Calculated properties

r²SCAN predicts that MgHfIr4Zn2 (No. 123) has an unscreened intraband plasma energy of 5.75 eV, an energy of the lowest plasmon mode of 19.00 eV, an opaque-surface solar absorptance α_sol of 43 %, a visible transmittance T_vis at a film thickness of 10 nm of 20 %, a bandwidth of hyperbolic dispersion of 0.00 eV and an absorptive part ε_2 of the interband dielectric function averaged from 800 to 2500 nm of 20.
GGA-PBEsol gives Sn2Pb2HgS5 (No. 8) an enthalpy of formation of -0.41 eV per atom.
r²SCAN+rVV10 gives CdAlSbS (No. 160) (at 300 K) a phonon frequency below which 50% of the heat is carried of 38 cm⁻¹ and a phonon frequency below which 90% of the heat is carried of 83 cm⁻¹.
r²SCAN with HSE06 band edges predicts that Ta on Li's site in LiTa3O8 (C2/c) (remark: further charges may be stable) has a zero-phonon line for hole capture in charge state +3 of 4.00 eV, a reorganisation energy λ for hole capture by a centre of charge +3 of 0.63 eV, a ⟨ħω⟩ (h⁺ capture, initial q = +3) of 85 meV, a lower limit of the Huang-Rhys parameter for hole capture at q = +3 of 7.3, a classical activation barrier to radiationless hole capture at a centre of charge +3 of 4.54 eV and a luminescence band maximum for radiative capture of a hole by the defect with charge +3 of 3.37 eV.